Computed values

When MgB2C2 [Cmce] is calculated with r2SCAN+rVV10, the cell volume V (80 atoms) is 756.8 Å³.
We ran r2SCAN on LuMn2 [Cmcm] and found that its cell volume is 453.4 Å³ and its number of formula units Z is 8.
When WMo [Ama2] is calculated with PBE, the conventional cell volume (16 atoms) is 258.0 Å³.
When Co2RuNiCu3 [Amm2] is calculated with PBEsol, the cell volume V is 313.1 Å³ and the number of atoms in the cell is 28.
When Ni2V2O7 (nickel pyrovanadate) [C2/c] is calculated with r2SCAN+rVV10 (remark: not the ground state), the unit-cell volume (Z = 4) is 566.3 Å³.
We ran r2SCAN+rVV10 on RuBi4 [P4/nbm] and found that its volume of the conventional unit cell is 265.3 Å³, its number of formula units Z is 2 and its volume per atom is 26.53 Å³.
We ran LDA on CsIn4Se3 [P4/mmm] and found that its conventional cell volume (Z = 1) is 253.4 Å³.
When V4Mo3 [I4/mmm] is calculated with PBEsol, the volume of the conventional unit cell is 194.6 Å³, the number of formula units Z is 2 and the volume per atom is 13.90 Å³.
We ran r2SCAN on SbF3 (antimony trifluoride) [Fm-3m] and found that its unit cell volume (16 atoms) is 175.9 Å³ and its volume per atom is 10.99 Å³.
When Li2CdPd [Fm-3m] is calculated with PET-OMat-S (machine-learned potential), the cell volume is 246.5 Å³ and the number of atoms in the cell is 16.
We ran r2SCAN+SOC on Hf2Nb3N4 [P-3m1] and found that its volume of the unit cell (9 atoms) is 109.1 Å³ and its volume per atom is 12.13 Å³.
We ran HSE06 on WRu2Ir [Cmcm] and found that its volume of the unit cell (16 atoms) is 223.0 Å³ and its volume per atom is 13.94 Å³.
When CaPdO3 [P63mc] is calculated with SevenNet-0 (machine-learned potential), the volume of the conventional unit cell (10 atoms) is 137.8 Å³ and the volume per atom is 13.78 Å³.
When Cu2MgBr4 [I-42m] is calculated with r2SCAN+rVV10, the unit cell volume (14 atoms) is 354.2 Å³ and the volume per atom is 25.30 Å³.
We ran r2SCAN+rVV10 on NaH4BO4 (sodium tetrahydroxyborate) [P21] and found that its cell volume V (20 atoms) is 163.8 Å³.
We ran SCAN+rVV10 on NaAlGeO4 [I-4] and found that its unit cell volume (14 atoms) is 191.3 Å³.
We ran optB86b-vdW on cubic cesium tin iodide [Pm-3m] and found that its conventional cell volume is 233.6 Å³ and its number of atoms in the cell is 5.
We ran r2SCAN+U+rVV10 on MgInVCl6 [C2] and found that its unit cell volume is 472.7 Å³ and its number of atoms in the cell is 18.
When Zr2Sn [P63/mmc] is calculated with r2SCAN, the cell volume V (6 atoms) is 132.6 Å³.
When V2OH2F2 [C2/c] is calculated with PBEsol, the unit cell volume (28 atoms) is 299.3 Å³.
When RuRhAl4 [Cmmm] is calculated with BEEF-vdW, the unit cell volume (Z = 2) is 170.4 Å³.
We ran SevenNet-l3i5+D3(BJ) (machine-learned potential) on AgGaOS [P21/c] and found that its cell volume V (16 atoms) is 286.9 Å³ and its volume per atom is 17.93 Å³.
When Sr4Cr6MoO16 [C2] is calculated with PBE+U, the volume of the unit cell (Z = 2) is 975.8 Å³.
We ran PBE0 on HeSiO2 [R32] and found that its volume of the unit cell (hexagonal axes) is 301.4 Å³, its number of atoms in the cell is 24 and its volume per atom is 12.56 Å³.